Computed values

1. SnGe₄C (space group I4̄m2), +1.5% biaxial strain in the (001) plane: PET-OMAD-S (machine-learned potential) E_strain 3.160 meV atom⁻¹, mean biaxial stress (tension positive) 1.660 GPa
2. Tl₂SeCl₄Br₂ (space group I4/mmm), -1.5% biaxial strain in the (001) plane: GGA-PBEsol E_strain 1.410 meV atom⁻¹, mean biaxial stress (tension positive) -0.521 GPa
3. beryllium telluride (BeTe) (space group P4₂/mnm), +2% uniaxial strain along [110], other dimensions held: SevenNet-l3i5 (machine-learned potential) E_strain 1.699 meV atom⁻¹, uniaxial stress (tension positive) 1.133 GPa
4. Si4Ge3Sn (space group Pmm2), +1.5% biaxial strain in the (010) plane: r²SCAN E_strain 5.392 meV atom⁻¹, mean biaxial stress (tension positive) 2.605 GPa